Simulation summary

Formula & Symmetry & Theory & Result \\
\hline
tetragonal InScY₂N & #123 & r²SCAN & plasma frequency 2.99 eV; rms Fermi velocity 3.92 ×10⁵ m/s; resistivity times mean free path 21.7 ×10⁻¹⁶ Ω m²; lowest plasma frequency 2.95 eV; highest plasma frequency 3.01 eV; resistivity times mean free path along best axis 21.5 ×10⁻¹⁶ Ω m² \\
hexagonal Ni₇Er₃B₂ & #194 & r²SCAN & plasma frequency 2.68 eV; rms Fermi velocity 2.68 ×10⁵ m/s; resistivity times mean free path 20.0 ×10⁻¹⁶ Ω m²; lowest plasma frequency 2.35 eV; highest plasma frequency 3.24 eV; resistivity times mean free path along best axis 15.6 ×10⁻¹⁶ Ω m² \\
orthorhombic RbIBr₃ & #59 & r2SCAN+rVV10 & plasma frequency 3.18 eV; rms Fermi velocity 12.0 ×10⁵ m/s; resistivity times mean free path 58.0 ×10⁻¹⁶ Ω m²; lowest plasma frequency 0.04 eV; highest plasma frequency 5.51 eV; resistivity times mean free path along best axis 19.3 ×10⁻¹⁶ Ω m² \\
tetragonal In₂MgSr & #123 & r²SCAN & plasma frequency 5.98 eV; rms Fermi velocity 11.0 ×10⁵ m/s; resistivity times mean free path 16.0 ×10⁻¹⁶ Ω m²; lowest plasma frequency 4.01 eV; highest plasma frequency 6.76 eV; resistivity times mean free path along best axis 13.1 ×10⁻¹⁶ Ω m² \\
tetragonal Ni₂La₂GeSi & #99 & r²SCAN & plasma frequency 3.02 eV; rms Fermi velocity 3.14 ×10⁵ m/s; resistivity times mean free path 19.3 ×10⁻¹⁶ Ω m²; lowest plasma frequency 2.64 eV; highest plasma frequency 3.20 eV; resistivity times mean free path along best axis 17.5 ×10⁻¹⁶ Ω m² \\
cubic AgPd₁₂La₄ & #229 & r²SCAN & plasma frequency 3.74 eV; rms Fermi velocity 7.21 ×10⁵ m/s; resistivity times mean free path 26.0 ×10⁻¹⁶ Ω m² \\
CaRh2In & P4/mmm & r²SCAN & plasma frequency 4.82 eV; rms Fermi velocity 6.25 ×10⁵ m/s; resistivity times mean free path 14.3 ×10⁻¹⁶ Ω m²; lowest plasma frequency 4.54 eV; highest plasma frequency 4.95 eV; resistivity times mean free path along best axis 13.9 ×10⁻¹⁶ Ω m² \\
monoclinic Ti₃US₈ & #12 & r2SCAN+rVV10 & plasma frequency 0.86 eV; rms Fermi velocity 1.23 ×10⁵ m/s; resistivity times mean free path 97.2 ×10⁻¹⁶ Ω m²; lowest plasma frequency 0.53 eV; highest plasma frequency 1.03 eV; resistivity times mean free path along best axis 74.3 ×10⁻¹⁶ Ω m² \\
monoclinic Sn₅Ga₂Au₄ & #12 & r²SCAN & plasma frequency 6.68 eV; rms Fermi velocity 9.78 ×10⁵ m/s; resistivity times mean free path 11.4 ×10⁻¹⁶ Ω m²; lowest plasma frequency 6.32 eV; highest plasma frequency 7.16 eV; resistivity times mean free path along best axis 10.1 ×10⁻¹⁶ Ω m² \\
orthorhombic Ru₄TiHf₃ & #47 & r²SCAN & plasma frequency 4.32 eV; rms Fermi velocity 7.72 ×10⁵ m/s; resistivity times mean free path 20.6 ×10⁻¹⁶ Ω m²; lowest plasma frequency 4.25 eV; highest plasma frequency 4.40 eV; resistivity times mean free path along best axis 20.0 ×10⁻¹⁶ Ω m² \\
B20 FeGe & #198 & r²SCAN & plasma frequency 1.44 eV; rms Fermi velocity 1.98 ×10⁵ m/s; resistivity times mean free path 52.1 ×10⁻¹⁶ Ω m² \\
cubic Ga₆Mg₂₂Sr & #225 & r²SCAN & plasma frequency 3.54 eV; rms Fermi velocity 5.54 ×10⁵ m/s; resistivity times mean free path 24.8 ×10⁻¹⁶ Ω m² \\
orthorhombic Au₂Mg₂Sc & #59 & r²SCAN & plasma frequency 4.06 eV; rms Fermi velocity 4.10 ×10⁵ m/s; resistivity times mean free path 13.7 ×10⁻¹⁶ Ω m²; lowest plasma frequency 3.21 eV; highest plasma frequency 4.61 eV; resistivity times mean free path along best axis 11.3 ×10⁻¹⁶ Ω m² \\
Mg2AuGe & P4/mmm & r²SCAN & plasma frequency 8.55 eV; rms Fermi velocity 12.8 ×10⁵ m/s; resistivity times mean free path 8.86 ×10⁻¹⁶ Ω m²; lowest plasma frequency 8.53 eV; highest plasma frequency 8.61 eV; resistivity times mean free path along best axis 8.15 ×10⁻¹⁶ Ω m² \\
tetragonal AlAg₃Ca₂Ge₄ & #115 & r²SCAN & plasma frequency 4.63 eV; rms Fermi velocity 8.32 ×10⁵ m/s; resistivity times mean free path 20.5 ×10⁻¹⁶ Ω m²; lowest plasma frequency 1.50 eV; highest plasma frequency 5.57 eV; resistivity times mean free path along best axis 14.4 ×10⁻¹⁶ Ω m² \\
monoclinic CuCoHf₄As₂ & #6 & r²SCAN & plasma frequency 1.80 eV; rms Fermi velocity 1.98 ×10⁵ m/s; resistivity times mean free path 32.1 ×10⁻¹⁶ Ω m²; lowest plasma frequency 1.23 eV; highest plasma frequency 2.11 eV; resistivity times mean free path along best axis 23.6 ×10⁻¹⁶ Ω m² \\